| Compound | Space group | Theory | Lowest q = 0 optical phonon frequency ν_opt (minus sign if imaginary) [cm-1] | Coefficient of linear expansion at 300 K averaged over the three principal axes [ppm/K] | α_⊥c(300 K) [ppm/K] | c-axis coefficient of thermal expansion (CTE) at 300 K [ppm/K] | Macroscopic Grüneisen parameter at 300 K | Isobaric heat capacity C_p at T = 300 K [J/(mol K)] |
|---|---|---|---|---|---|---|---|---|
| Ba₂SrS₃ | #164 | DFT (PBEsol) | 67.41 | 12.98 | 13.07 | 12.79 | 1.427 | 145.92 |